First-principles data

formula & symmetry & system & theory & remark & result \\
\hline
magnesium nickel iron oxide (MgNiFe4O8) & #12 & absolute temperature 600 K & r2SCAN+U & - & wavenumber below which vibrational modes carry 50% of the heat current 77 cm^-1; wavenumber below which vibrational modes carry 90% of the heat current 205 cm^-1 \\
rhombohedral K2Sn2O3 & - & - & r2SCAN + SOC & - & valence-band spin splitting 0.00 meV; α (VB spin splitting) 0.00 eV Å; CB spin splitting 0.00 meV; spin-splitting coefficient αCB 0.00 eV Å \\
C1 Cr2 Np1 Si2 & #123 & - & r2SCAN & - & PDOS(EF) of neptunium 6d orbitals per eV per atom of Np 0.23; PDOS(EF) of neptunium 5f orbitals per eV per atom of Np 0.67; PDOS(EF) of chromium 3d orbitals per eV per atom of Cr 0.44; PDOS(EF) of silicon 3p orbitals per eV per atom of Si 0.091; PDOS(EF) of carbon 2p orbitals per eV per atom of C 0.048 \\
TbRuSi & Pnma & - & r2SCAN & metallic, and in good metals electrons carry most of the heat & electronic thermal conductivity κe at 300 K estimated using the Wiedemann-Franz law 9.7 W m-1 K-1; B/G 2.47; speed of sound (longitudinal) 4.89 km/s; shear sound velocity 2.51 km/s; mean acoustic wave velocity 2.81 km/s; θ_Debye 320 K; minimum phonon thermal conductivity 0.81 W m-1 K-1 \\
intermetallic CaZnAl & #62 & - & r2SCAN & - & absorptive part of the interband relative permittivity at 0.5 eV 31; absorptive part of the interband relative permittivity at 0.75 eV 31; absorptive part of the interband relative permittivity at 1 eV 31; absorptive part of the interband relative permittivity at 1.25 eV 24; absorptive part of the interband relative permittivity at 1.5 eV 28; absorptive part of the interband relative permittivity at 2 eV 28 \\
Ba2NiZn4 & I4/mmm & - & r2SCAN & - & average imaginary part of the interband relative permittivity (800–2500 nm) 17 \\
lanthanum magnesium copper silicide (La2MgCu4Si3) & #115 & - & r2SCAN & - & unscreened Drude plasma energy 4.13 eV; smallest eigenvalue of the unscreened plasma frequency tensor 3.64 eV; ħω of the lowest plasmon 14.12 eV; absorptance averaged over the solar spectrum in the opaque limit 46 %; T_lum (film thickness 10 nm) 28 %; hyperbolic bandwidth 0.00 eV \\
cubic indium(III) oxide & - & Zn-N pair (Zn_In–N_O) & PBE0 & - & Eb (N_O^{••••} + Zn_In^{×} → (N_O–Zn_In)^{••••}, isolated defects minus complex) 2.73 eV; Eb (N_O^{••••} + Zn_In′ → (N_O–Zn_In)^{•••}, isolated defects minus complex) 2.64 eV; Eb (N_O^{•••} + Zn_In′ → (N_O–Zn_In)^{••}, isolated defects minus complex) 2.50 eV; Eb (N_O^{••} + Zn_In′ → (N_O–Zn_In)^{•}, isolated defects minus complex) 1.76 eV; Eb (N_O^{×} + Zn_In′ → (N_O–Zn_In)′, isolated defects minus complex) 0.29 eV \\
Mn7 Mo8 O48 Sn1 Sr16 & #2 & - & r2SCAN+U & - & shear modulus 63 GPa; Young's modulus 164 GPa \\
intermetallic Ta6RuRh & #139 & - & r2SCAN & - & density of states at the Fermi level with spin-orbit coupling 0.55 per eV per atom; cohesive energy including spin-orbit coupling 7.36 eV/atom \\
NaMnAs & P4/nmm & at 600 K & r2SCAN & - & median group velocity vg of the heat carriers in the direction of maximum thermal conductivity 1.7 km/s; median relaxation time τ of the heat carriers in the direction of maximum thermal conductivity 3.8 ps \\
ZnSnF6 (zinc hexafluorostannate) & #148 & absolute temperature 600 K & r2SCAN & - & wavenumber below which vibrational modes carry 50% of the heat current 60 cm^-1; wavenumber below which vibrational modes carry 90% of the heat current 156 cm^-1 \\
V6WRu5 & Cmmm & - & r2SCAN & - & calculated bandgap energy 0.0 eV \\
hexagonal terbium(III) oxide & - & (0001) biaxial strain, ε = -1% & PBEsol & - & spin polarisation near the Fermi level -100 %; largest single-site spin moment (m_max) 5.812 μB; avg. in-plane stress (+ = tension) -3.022 GPa \\
CsKSnSeS2 & C2/m & - & r2SCAN+rVV10 & - & E_hull 0.0 meV per atom; E_coh 3.46 eV/atom; crystallographic density Dx 3.59 g/cc; formation enthalpy with spin-orbit coupling -1.118 eV/atom \\
amorphous Te-As-Ge-Se (27 at.% As, 23 at.% Ge and 14 at.% Se, balance Te) & - & - & r2SCAN with HSE06's shift & a learned potential made the glass & real part of the refractive index at 1550 nm 3.870 \\